DFT results

With r²SCAN, we obtain for tetragonal B<sub>2</sub>Fe<sub>2</sub>Th (space group I4/mmm, tetragonal) a total magnetization of 0.00 μB per formula unit. Calculations on Td-IrNbTe<sub>4</sub> with r²SCAN+rVV10 yield a net moment of 0.00 μB/formula unit. With r²SCAN+rVV10, we obtain for trigonal O<sub>9</sub>Ti<sub>4</sub>Tl<sub>2</sub> (space group P-3c1, trigonal) a total spin moment per formula unit of 0.00 μB. With r²SCAN+rVV10, we obtain for cubic BaCd (space group Pm-3m, cubic) a magnetic moment per formula unit of 0.00 μB. Calculations on BaMg2Sn (space group P4/nmm) with r²SCAN yield a magnetic moment per formula unit of 0.00 μB. Calculations on VMoF8 (space group P-1) with r²SCAN+U+rVV10 (remark: the magnetic order is undecided) yield a magnetic moment of 3.0 μB/formula unit. With r²SCAN, we obtain for cubic BeMn (space group Pm-3m, cubic) a net magnetic moment per f.u. of 2.77 μB. Calculations on monoclinic NiSiSr<sub>2</sub> (space group P2<sub>1</sub>/m, monoclinic) with r²SCAN (remark: the magnetic order is undecided) yield a total spin moment per formula unit of 0.03 μB. Calculations on orthorhombic MnRh<sub>3</sub>Sc<sub>2</sub> (space group Cmmm, orthorhombic) with optB88-vdW yield a magnetic moment per formula unit of 4.41 μB. With r²SCAN, we obtain for hexagonal GaPrZn (space group P6<sub>3</sub>/mmc, hexagonal) (remark: 4f moments left out) a net magnetic moment per f.u. of 0.00 μB. With TM, we obtain for FeIr2Rh (space group I4/mmm) a magnetic moment of 3.17 μB/formula unit. With GGA-PBE, we obtain for hexagonal Cr<sub>2</sub>Cs<sub>3</sub>Se<sub>6</sub>Tl<sub>3</sub> (space group P-62m, hexagonal) a net magnetic moment of 0.00 μB per formula unit. With r²SCAN+rVV10, we obtain for cubic BeCd<sub>3</sub>Se<sub>4</sub> (space group P-43m, cubic) a total spin moment per formula unit of 0.00 μB. Calculations on orthorhombic ClCr<sub>2</sub>ISe<sub>2</sub> (space group Pmm2, orthorhombic) with HSE yield a total magnetic moment of 6.0 μB/formula unit. With r²SCAN, we obtain for wadeite-type K<sub>2</sub>O<sub>9</sub>Si<sub>4</sub> a total magnetic moment per formula unit of 0.00 μB. With r²SCAN, we obtain for monoclinic CoRh<sub>9</sub> (space group C2/m, monoclinic) a total magnetic moment per formula unit of 0.00 μB.